Simulation summary

[r2SCAN meta-GGA] SrLa2MgRh in P4/mmm: average QTAIM atomic volume of Sr = 29.5 Å³, average QTAIM atomic volume of La = 35.8 Å³, average QTAIM atomic volume of Mg = 19.5 Å³, average QTAIM atomic volume of Rh = 48.6 Å³
[r2SCAN+U] Fe3O2F4 in C2/m: average QTAIM atomic volume of Fe = 8.3 Å³, average QTAIM atomic volume of O = 13.5 Å³, average QTAIM atomic volume of F = 12.6 Å³
[r2SCAN meta-GGA] Cr4GaC2As in P-6m2: average QTAIM atomic volume of Cr = 9.4 Å³, average QTAIM atomic volume of Ga = 18.6 Å³, average QTAIM atomic volume of C = 10.6 Å³, average QTAIM atomic volume of As = 18.2 Å³
[r2SCAN meta-GGA] Sc5SeS5 in C2/m: average QTAIM atomic volume of Sc = 10.6 Å³, average QTAIM atomic volume of Se = 27.0 Å³, average QTAIM atomic volume of S = 27.2 Å³
[r2SCAN meta-GGA] SmCuSb2 in P4/nmm: average QTAIM atomic volume of Sm = 19.5 Å³, average QTAIM atomic volume of Cu = 15.0 Å³, average QTAIM atomic volume of Sb = 29.8 Å³
[r2SCAN meta-GGA] SrRh6Ge3Si in P-6m2: average QTAIM atomic volume of Sr = 16.3 Å³, average QTAIM atomic volume of Rh = 16.8 Å³, average QTAIM atomic volume of Ge = 14.4 Å³, average QTAIM atomic volume of Si = 9.4 Å³
[r2SCAN meta-GGA] Sc2FeRuRh4B2 in P4/mbm: average QTAIM atomic volume of Sc = 9.7 Å³, average QTAIM atomic volume of Fe = 11.0 Å³, average QTAIM atomic volume of Ru = 15.3 Å³, average QTAIM atomic volume of Rh = 17.4 Å³, average QTAIM atomic volume of B = 7.6 Å³
[r2SCAN meta-GGA] Ti3Nb2C4 in C2/m: average QTAIM atomic volume of Ti = 8.6 Å³, average QTAIM atomic volume of Nb = 14.8 Å³, average QTAIM atomic volume of C = 12.4 Å³
[r2SCAN+rVV10] C13H15NO2 in P-1: average QTAIM atomic volume of C = 9.8 Å³, average QTAIM atomic volume of H = 6.2 Å³, average QTAIM atomic volume of O = 14.0 Å³, average QTAIM atomic volume of N = 13.5 Å³
[r2SCAN meta-GGA] Ba3Rh4Sn16 in I4/mmm: average QTAIM atomic volume of Ba = 29.8 Å³, average QTAIM atomic volume of Rh = 23.0 Å³, average QTAIM atomic volume of Sn = 27.9 Å³
[r2SCAN+U+rVV10] RbTlCuBr4 in P21: average QTAIM atomic volume of Rb = 27.4 Å³, average QTAIM atomic volume of Tl = 32.5 Å³, average QTAIM atomic volume of Cu = 14.0 Å³, average QTAIM atomic volume of Br = 36.4 Å³
[r2SCAN+rVV10] La3ZnN in Pnma: average QTAIM atomic volume of La = 25.8 Å³, average QTAIM atomic volume of Zn = 34.9 Å³, average QTAIM atomic volume of N = 15.2 Å³
[r2SCAN meta-GGA] Ca7Rh20B14 in Fmmm: average QTAIM atomic volume of Ca = 12.5 Å³, average QTAIM atomic volume of Rh = 17.0 Å³, average QTAIM atomic volume of B = 8.0 Å³
[r2SCAN meta-GGA] MnFePt2 in P4/mmm: average QTAIM atomic volume of Mn = 10.2 Å³, average QTAIM atomic volume of Fe = 10.1 Å³, average QTAIM atomic volume of Pt = 18.4 Å³
[r2SCAN meta-GGA] LaCeCd2As2O2 in P4mm: average QTAIM atomic volume of La = 20.3 Å³, average QTAIM atomic volume of Ce = 19.7 Å³, average QTAIM atomic volume of Cd = 19.4 Å³, average QTAIM atomic volume of As = 29.1 Å³, average QTAIM atomic volume of O = 13.5 Å³
[r2SCAN+rVV10] KAu2SbS4 in I222: average QTAIM atomic volume of K = 22.4 Å³, average QTAIM atomic volume of Au = 27.4 Å³, average QTAIM atomic volume of Sb = 18.7 Å³, average QTAIM atomic volume of S = 29.1 Å³
[r2SCAN meta-GGA] In2Ti3S8 in C2/m: average QTAIM atomic volume of In = 18.9 Å³, average QTAIM atomic volume of Ti = 9.5 Å³, average QTAIM atomic volume of S = 26.4 Å³
[r2SCAN+U] KCuPO4 in Cmce: average QTAIM atomic volume of K = 20.8 Å³, average QTAIM atomic volume of Cu = 11.6 Å³, average QTAIM atomic volume of P = 2.8 Å³, average QTAIM atomic volume of O = 15.9 Å³
[r2SCAN meta-GGA] Gd2YMg3AuGa2 in Amm2: average QTAIM atomic volume of Gd = 20.7 Å³, average QTAIM atomic volume of Y = 18.0 Å³, average QTAIM atomic volume of Mg = 8.0 Å³, average QTAIM atomic volume of Au = 45.8 Å³, average QTAIM atomic volume of Ga = 37.9 Å³
[r2SCAN meta-GGA] NiZn2Al6 in P-62m: average QTAIM atomic volume of Ni = 26.6 Å³, average QTAIM atomic volume of Zn = 22.3 Å³, average QTAIM atomic volume of Al = 10.6 Å³
[r2SCAN+rVV10] RbTiICl4 in C2/m: average QTAIM atomic volume of Rb = 29.0 Å³, average QTAIM atomic volume of Ti = 9.3 Å³, average QTAIM atomic volume of I = 52.4 Å³, average QTAIM atomic volume of Cl = 33.3 Å³
[r2SCAN+rVV10] YScC in P3m1: average QTAIM atomic volume of Y = 21.9 Å³, average QTAIM atomic volume of Sc = 19.0 Å³, average QTAIM atomic volume of C = 20.4 Å³
[r2SCAN meta-GGA] Sc5Cu4Ag in P4/mmm: average QTAIM atomic volume of Sc = 11.7 Å³, average QTAIM atomic volume of Cu = 22.6 Å³, average QTAIM atomic volume of Ag = 26.4 Å³
[r2SCAN meta-GGA] Pr3GeO5(PO4) in P21/c: average QTAIM atomic volume of Pr = 17.0 Å³, average QTAIM atomic volume of Ge = 8.0 Å³, average QTAIM atomic volume of P = 2.7 Å³, average QTAIM atomic volume of O = 14.8 Å³
[r2SCAN+rVV10] Sr2SnS4 in Ama2: average QTAIM atomic volume of Sr = 19.4 Å³, average QTAIM atomic volume of Sn = 17.3 Å³, average QTAIM atomic volume of S = 32.6 Å³
[r2SCAN+rVV10] BaSrMnTe3 in Pnma: average QTAIM atomic volume of Ba = 29.1 Å³, average QTAIM atomic volume of Sr = 21.1 Å³, average QTAIM atomic volume of Mn = 16.1 Å³, average QTAIM atomic volume of Te = 47.3 Å³
[r2SCAN+rVV10] GdYO2Br2 in P4mm: average QTAIM atomic volume of Gd = 15.5 Å³, average QTAIM atomic volume of Y = 13.7 Å³, average QTAIM atomic volume of O = 12.2 Å³, average QTAIM atomic volume of Br = 34.0 Å³
[r2SCAN meta-GGA] Cs5IO6 in C2/m: average QTAIM atomic volume of Cs = 34.2 Å³, average QTAIM atomic volume of I = 8.9 Å³, average QTAIM atomic volume of O = 15.9 Å³
[r2SCAN meta-GGA] MnFeOTe in P21/m: average QTAIM atomic volume of Mn = 12.7 Å³, average QTAIM atomic volume of Fe = 12.6 Å³, average QTAIM atomic volume of O = 13.5 Å³, average QTAIM atomic volume of Te = 37.3 Å³
[r2SCAN meta-GGA] LaPdPt2Ga2 in Cmmm: average QTAIM atomic volume of La = 21.4 Å³, average QTAIM atomic volume of Pd = 18.8 Å³, average QTAIM atomic volume of Pt = 21.9 Å³, average QTAIM atomic volume of Ga = 12.9 Å³
[r2SCAN+rVV10] Cs6PoCl4 in Cmcm: average QTAIM atomic volume of Cs = 41.7 Å³, average QTAIM atomic volume of Po = 72.3 Å³, average QTAIM atomic volume of Cl = 39.3 Å³
[r2SCAN+U] Rb2Ni3PdF12 in R-3m: average QTAIM atomic volume of Rb = 29.3 Å³, average QTAIM atomic volume of Ni = 8.6 Å³, average QTAIM atomic volume of Pd = 10.6 Å³, average QTAIM atomic volume of F = 14.5 Å³